trigonal Ho<sub>2</sub>CF<sub>2</sub> (#164) by r2SCAN → elongation ratio of the Wulff shape 1, ECS flatness 2.81, percentage of total facet area from the dominant form in the equilibrium morphology 56 %, mean surface energy of the equilibrium morphology 0.64 J/m2, formation energy ΔE<sub>f</sub> for a 5 nm crystallite -2.638 eV/atom, sphericity Ψ of the equilibrium particle shape 0.72